Q: What does HSE give for a gallium atom occupying a germanium lattice site (GaGe) in orthorhombic TiCoGe (space group Pnma, #62) (1 in 8)?
A: The D(E) averaged from about 0.4 eV below to about 0.4 eV above EF is 0.434 states/eV per atom.

Q: What does r²SCAN give for a neutral antimony-site vacancy (VSb) in orthorhombic ZrNbSb (space group Pnma, #62) (24-atom cell)?
A: The D(E) averaged from about 0.4 eV below to about 0.4 eV above EF is 0.567 states/eV per atom.

Q: What does HISS give for a neutral C interstitial in ScCu2Zn10 (space group P-1) (26-atom cell)?
A: The D(E) averaged from about 0.4 eV below to about 0.4 eV above EF is 0.232 states/eV per atom.

Task: estimate the optB88-vdW result for orthorhombic TaNbRu₃ (space group Cmcm, #63).
Answer: D(E) averaged from about 0.4 eV below to about 0.4 eV above EF 0.752 states/eV per atom

Task: estimate the r2SCAN+rVV10 result for monoclinic HfTaTeSSe₂ (space group Pm, #6) (2 + 2 superlattice).
Answer: D(E) averaged from about 0.4 eV below to about 0.4 eV above EF 0.427 states/eV per atom

Task: estimate the GGA-PBEsol result for tetragonal DyCuOTe (space group P4/nmm, #129).
Answer: D(E) averaged from about 0.4 eV below to about 0.4 eV above EF 1.341 states/eV per atom, spin polarization near the Fermi level -89.58 % and maximum local spin moment 4.694 μ_B

Task: estimate the optPBE-vdW result for tetragonal SrScIn (space group P4/nmm, #129).
Answer: D(E) averaged from about 0.4 eV below to about 0.4 eV above EF 0.855 states/eV per atom

Task: estimate the optPBE-vdW result for trigonal Ti₂WMoCo₈ (space group P3m1, #156) (+5.4% shear strain between [0001] and [1-100]).
Answer: D(E) averaged from about 0.4 eV below to about 0.4 eV above EF 1.496 states/eV per atom, spin polarization near the Fermi level -17.43 % and maximum local spin moment 1.020 μ_B

Q: What does HSE give for an aluminum atom occupying a boron lattice site (AlB) in cubic yttrium hexaboride (YB₆) (space group Pm3̄m, #221) (1 in 24)?
A: The D(E) averaged from about 0.4 eV below to about 0.4 eV above EF is 0.119 states/eV per atom.

Q: What does r²SCAN give for hexagonal dihafnium sulfide (Hf₂S) (space group P6₃/mmc, #194)?
A: The D(E) averaged from about 0.4 eV below to about 0.4 eV above EF is 0.428 states/eV per atom.

Task: estimate the SOGGA result for cubic ZrNi₄Ga (space group F4̄3m, #216).
Answer: D(E) averaged from about 0.4 eV below to about 0.4 eV above EF 0.807 states/eV per atom

Q: What does r2SCAN+SOC give for Sc5GeSe5 (space group C2/m)?
A: The D(E) averaged from about 0.4 eV below to about 0.4 eV above EF is 0.243 states/eV per atom.

Q: What does optB88-vdW give for orthorhombic Y₂TiHf₃Ir₆ (space group Immm, #71)?
A: The D(E) averaged from about 0.4 eV below to about 0.4 eV above EF is 0.692 states/eV per atom.

Task: estimate the r2SCAN+SOC result for a silicon atom occupying an aluminum lattice site (SiAl) in beta1-Cu₃Al (1 in 8).
Answer: D(E) averaged from about 0.4 eV below to about 0.4 eV above EF 0.264 states/eV per atom

Q: What does GGA-PBEsol give for a neutral Sc vacancy in Sc4PS4 (space group I4/m) (36-atom cell)?
A: The D(E) averaged from about 0.4 eV below to about 0.4 eV above EF is 0.208 states/eV per atom.

Task: estimate the HISS+SOC result for RuPtNi4Si6 (space group Pmm2).
Answer: D(E) averaged from about 0.4 eV below to about 0.4 eV above EF 0.144 states/eV per atom

Task: estimate the r2SCAN+rVV10 result for a selenium atom occupying a sulfur lattice site (SeS) (site 6 of 8) in trigonal Ta₂WMoS₈ (space group P3m1, #156) (1 in 32).
Answer: D(E) averaged from about 0.4 eV below to about 0.4 eV above EF 0.316 states/eV per atom

Q: What does HSE06+D3(BJ) give for trigonal CdGeTeO₆ (space group P3̄1m, #162) (-1% biaxial strain in the (0001) plane)?
A: The D(E) averaged from about 0.4 eV below to about 0.4 eV above EF is 0.441 states/eV per atom.

Task: estimate the r²SCAN result for YLuTa2N4 (space group P-3m1) (3 + 3 superlattice).
Answer: D(E) averaged from about 0.4 eV below to about 0.4 eV above EF 0.029 states/eV per atom

Task: estimate the DFT-LDA result for a neutral H interstitial in TaW3S3Se5 (space group P3m1) (36-atom cell).
Answer: D(E) averaged from about 0.4 eV below to about 0.4 eV above EF 0.143 states/eV per atom

Q: What does WC give for a lead atom occupying an antimony lattice site (PbSb) in tetragonal Sr₂Pd₄P₃Sb (space group P4̄m2, #115) (1 in 4)?
A: The D(E) averaged from about 0.4 eV below to about 0.4 eV above EF is 0.502 states/eV per atom.

Q: What does rVV10 give for an indium atom occupying a platinum lattice site (InPt) (site 1 of 2) in trigonal SnPt₃Se₈ (space group P3̄m1, #164) (1 in 9)?
A: The D(E) averaged from about 0.4 eV below to about 0.4 eV above EF is 0.247 states/eV per atom.

Q: What does HSE give for hexagonal Ba₅Bi₃ (space group P6₃/mcm, #193)?
A: The D(E) averaged from about 0.4 eV below to about 0.4 eV above EF is 0.325 states/eV per atom.

Q: What does DFT-LDA give for monoclinic Cr₂ZrTiN₄ (space group C2/m, #12) (spins up-up-down)?
A: The D(E) averaged from about 0.4 eV below to about 0.4 eV above EF is 0.635 states/eV per atom, the spin polarization near the Fermi level is -0.87 % and the maximum local spin moment is 1.663 μ_B.

Q: What does r²SCAN give for monoclinic IrCo₄Ni (space group C2, #5)?
A: The D(E) averaged from about 0.4 eV below to about 0.4 eV above EF is 0.908 states/eV per atom, the spin polarization near the Fermi level is -60.66 % and the maximum local spin moment is 1.938 μ_B.

Task: estimate the r2SCAN+SOC result for orthorhombic HfTiTa₆Si₄ (space group Amm2, #38).
Answer: D(E) averaged from about 0.4 eV below to about 0.4 eV above EF 0.529 states/eV per atom

Task: estimate the SOGGA result for hexagonal ReFe₆Ge₆ (space group P6/mmm, #191).
Answer: D(E) averaged from about 0.4 eV below to about 0.4 eV above EF 0.882 states/eV per atom, spin polarization near the Fermi level -27.38 % and maximum local spin moment 1.981 μ_B

Q: What does HSE give for BaLa2Cu (space group P-3m1)?
A: The D(E) averaged from about 0.4 eV below to about 0.4 eV above EF is 1.511 states/eV per atom.

Task: estimate the GGA-PBEsol result for monoclinic Ru₆CuRhAl₁₆ (space group C2/m, #12) (+3% biaxial strain in the (001) plane, other dimensions held).
Answer: D(E) averaged from about 0.4 eV below to about 0.4 eV above EF 0.295 states/eV per atom, ΔE vs. the undeformed cell 26.31 meV atom⁻¹ and average in-plane stress (tensile positive) 9.640 GPa

Q: What does GGA-PBEsol give for Sc2HfZr4Ti (space group P4/mmm)?
A: The D(E) averaged from about 0.4 eV below to about 0.4 eV above EF is 1.431 states/eV per atom.

Task: estimate the GGA-PBEsol result for an aluminum atom occupying a gallium lattice site (AlGa) in rhombohedral Ti₂GaC (space group R3m, #160) (14.3% Al).
Answer: D(E) averaged from about 0.4 eV below to about 0.4 eV above EF 0.420 states/eV per atom

Q: What does WC give for Ta2IrAl3 (space group P63/mmc) (at 8 GPa)?
A: The D(E) averaged from about 0.4 eV below to about 0.4 eV above EF is 0.505 states/eV per atom.